Calculated properties

| compound | space group | system | theory | result |
|---|---|---|---|---|
| SnPd<sub>6</sub>Li<sub>5</sub> | Cmmm | 119Sn Mössbauer parameters | r2SCAN | Sn IS vs. CaSnO<sub>3</sub> or SnO<sub>2</sub> 1.51 mm/s; Sn quadrupole splitting 0.06 mm/s; V<sub>zz</sub> at the Sn nucleus -0.63 ×10²¹ V/m²; Sn quadrupolar asymmetry parameter η<sub>Q</sub> 0.93 |
| SnNi<sub>3</sub>Ca<sub>2</sub>Ge | Pmma | 119Sn Mössbauer parameters | r2SCAN | Sn IS vs. CaSnO<sub>3</sub> or SnO<sub>2</sub> 1.59 mm/s; Sn quadrupole splitting -1.64 mm/s; V<sub>zz</sub> at the Sn nucleus 17.3 ×10²¹ V/m²; Sn quadrupolar asymmetry parameter η<sub>Q</sub> 0.97 |
| SnCuLa<sub>2</sub>S<sub>5</sub> | Cmc2<sub>1</sub> | 119Sn Mössbauer parameters | r2SCAN | Sn IS vs. CaSnO<sub>3</sub> or SnO<sub>2</sub> 2.88 mm/s; Sn quadrupole splitting 0.28 mm/s; V<sub>zz</sub> at the Sn nucleus -3.37 ×10²¹ V/m²; Sn quadrupolar asymmetry parameter η<sub>Q</sub> 0.12 |
| SnGa<sub>4</sub>In<sub>3</sub> | Pmmn | 119Sn Mössbauer parameters | r2SCAN | Sn IS vs. CaSnO<sub>3</sub> or SnO<sub>2</sub> 2.88 mm/s; Sn quadrupole splitting -0.32 mm/s; V<sub>zz</sub> at the Sn nucleus 3.79 ×10²¹ V/m²; Sn quadrupolar asymmetry parameter η<sub>Q</sub> 0.23 |
| Mg6AgSn | P4/mmm | 119Sn Mössbauer spectrum | r2SCAN | Sn IS vs. CaSnO<sub>3</sub> or SnO<sub>2</sub> 2.08 mm/s; Sn quadrupole splitting -0.62 mm/s; V<sub>zz</sub> at the Sn nucleus 7.45 ×10²¹ V/m²; Sn quadrupolar asymmetry parameter η<sub>Q</sub> 0.00 |
| SnPd<sub>14</sub>Ti | P4/mmm | 119Sn Mössbauer parameters | r2SCAN | Sn IS vs. CaSnO<sub>3</sub> or SnO<sub>2</sub> 1.38 mm/s; Sn quadrupole splitting 0.17 mm/s; V<sub>zz</sub> at the Sn nucleus -2.04 ×10²¹ V/m²; Sn quadrupolar asymmetry parameter η<sub>Q</sub> 0.00 |
| SnMg<sub>2</sub>Br<sub>6</sub> | P-31m | 119Sn Mössbauer parameters | r2SCAN+rVV10 | Sn IS vs. CaSnO<sub>3</sub> or SnO<sub>2</sub> 4.29 mm/s; Sn quadrupole splitting -0.21 mm/s; V<sub>zz</sub> at the Sn nucleus 2.52 ×10²¹ V/m²; Sn quadrupolar asymmetry parameter η<sub>Q</sub> 0.00 |
| Sn<sub>2</sub>Au<sub>5</sub>Ba | Immm | 119Sn Mössbauer parameters | r2SCAN | Sn IS vs. CaSnO<sub>3</sub> or SnO<sub>2</sub> 1.95 mm/s; Sn quadrupole splitting -0.95 mm/s; V<sub>zz</sub> at the Sn nucleus 10.5 ×10²¹ V/m²; Sn quadrupolar asymmetry parameter η<sub>Q</sub> 0.79 |
| Sn<sub>2</sub>Al<sub>3</sub>PtCa<sub>3</sub> | P-62m | 119Sn Mössbauer parameters | r2SCAN | Sn IS vs. CaSnO<sub>3</sub> or SnO<sub>2</sub> 1.91 mm/s; Sn quadrupole splitting 1.89 mm/s; V<sub>zz</sub> at the Sn nucleus -22.8 ×10²¹ V/m²; Sn quadrupolar asymmetry parameter η<sub>Q</sub> 0.00 |
| SnIn<sub>3</sub>Mg<sub>2</sub> | Fmmm | 119Sn Mössbauer parameters | r2SCAN | Sn IS vs. CaSnO<sub>3</sub> or SnO<sub>2</sub> 2.38 mm/s; Sn quadrupole splitting 0.29 mm/s; V<sub>zz</sub> at the Sn nucleus -3.19 ×10²¹ V/m²; Sn quadrupolar asymmetry parameter η<sub>Q</sub> 0.79 |
| Na2USnCl8 | P2/m | 119Sn Mössbauer spectrum | r2SCAN | Sn IS vs. CaSnO<sub>3</sub> or SnO<sub>2</sub> 4.31 mm/s; Sn quadrupole splitting 1.37 mm/s; V<sub>zz</sub> at the Sn nucleus -16.4 ×10²¹ V/m²; Sn quadrupolar asymmetry parameter η<sub>Q</sub> 0.20 |
| Sn<sub>4</sub>RhFe | I422 | 119Sn Mössbauer parameters | r2SCAN | Sn IS vs. CaSnO<sub>3</sub> or SnO<sub>2</sub> 2.16 mm/s |